Computed values

When Na3OsO6H2 in P2_1/m is calculated with r²SCAN, the distance to the convex hull is 0.0 meV atom⁻¹, the atomisation energy per atom is 4.22 eV/atom, the density ρ is 4.32 g/cm³ and the formation energy E_f calculated with spin–orbit coupling (SOC) is -1.463 eV/atom.

We ran r2SCAN+U on Cu3LaTl2F12 in P-1 and found that its distance to the convex hull is 78 meV atom⁻¹, its density ρ is 6.04 g/cm³ and its formation energy E_f calculated with spin–orbit coupling (SOC) is -2.410 eV/atom.

When Np3Se5 in Pnma is calculated with r²SCAN, the distance to the convex hull is 0.0 meV atom⁻¹, the atomisation energy per atom is 5.08 eV/atom, the density ρ is 8.93 g/cm³ and the formation energy E_f calculated with spin–orbit coupling (SOC) is -1.803 eV/atom.

We ran r2SCAN+rVV10 on C20H20S4Sn in I-4 and found that its distance to the convex hull is 217 meV atom⁻¹, its atomisation energy per atom is 4.78 eV/atom, its density ρ is 1.70 g/cm³ and its formation energy E_f calculated with spin–orbit coupling (SOC) is 0.040 eV/atom.

We ran r2SCAN+rVV10 on InPb2KBr6 in R3 and found that its distance to the convex hull is 60 meV atom⁻¹, its atomisation energy per atom is 3.00 eV/atom, its density ρ is 4.69 g/cm³ and its formation energy E_f calculated with spin–orbit coupling (SOC) is -1.076 eV/atom.

When Cs3ScO3 in P21/c is calculated with r2SCAN+rVV10, the distance to the convex hull is 2 meV atom⁻¹, the atomisation energy per atom is 4.42 eV/atom and the density ρ is 4.82 g/cm³.

When LiKSe in P4/nmm is calculated with r²SCAN, the distance to the convex hull is 0.0 meV atom⁻¹, the atomisation energy per atom is 3.06 eV/atom and the density ρ is 2.84 g/cm³.

We ran r²SCAN on SnZnLa2S5 in Cmc2_1 and found that its distance to the convex hull is 83 meV atom⁻¹, its atomisation energy per atom is 4.68 eV/atom, its density ρ is 4.95 g/cm³ and its formation energy E_f calculated with spin–orbit coupling (SOC) is -1.639 eV/atom.

When AcCrTeO6 in P312 is calculated with r2SCAN+U, the distance to the convex hull is 0.0 meV atom⁻¹, the density ρ is 6.61 g/cm³ and the formation energy E_f calculated with spin–orbit coupling (SOC) is -2.414 eV/atom.

When cubic K2CsSb is calculated with r2SCAN+rVV10, the distance to the convex hull is 0.0 meV atom⁻¹, the atomisation energy per atom is 1.95 eV/atom, the density ρ is 3.54 g/cm³ and the formation energy E_f calculated with spin–orbit coupling (SOC) is -0.596 eV/atom.

We ran r2SCAN+rVV10 on Bi2Eu2RbCs in P4mm and found that its distance to the convex hull is 17 meV atom⁻¹, its atomisation energy per atom is 2.75 eV/atom, its density ρ is 5.65 g/cm³ and its formation energy E_f calculated with spin–orbit coupling (SOC) is -0.821 eV/atom.

We ran r2SCAN+rVV10 on C12H12N2O2S2 in P-1 and found that its distance to the convex hull is 200 meV atom⁻¹, its atomisation energy per atom is 4.89 eV/atom and its density ρ is 1.59 g/cm³.

When Na4Si2Te5 in P-1 is calculated with r2SCAN+rVV10, the distance to the convex hull is 0.0 meV atom⁻¹, the atomisation energy per atom is 3.16 eV/atom, the density ρ is 3.97 g/cm³ and the formation energy E_f calculated with spin–orbit coupling (SOC) is -0.724 eV/atom. In the lab, Na4Si2Te5 (monoclinic) shows a density of 3.9 g/cm³ (directly measured).

We ran r2SCAN+rVV10 on Ac2YTl3Se6 in C2/m and found that its distance to the convex hull is 31 meV atom⁻¹, its atomisation energy per atom is 4.56 eV/atom, its density ρ is 7.04 g/cm³ and its formation energy E_f calculated with spin–orbit coupling (SOC) is -1.579 eV/atom.

When UCeNa2Cl8 in P2/m is calculated with r2SCAN+U, the distance to the convex hull is 66 meV atom⁻¹ and the density ρ is 3.28 g/cm³.

When ErPr2K3Te6 in C2/m is calculated with r2SCAN+rVV10 (remark: 4f levels left out), the distance to the convex hull is 5 meV atom⁻¹, the density ρ is 5.07 g/cm³ and the formation energy E_f calculated with spin–orbit coupling (SOC) is -1.644 eV/atom.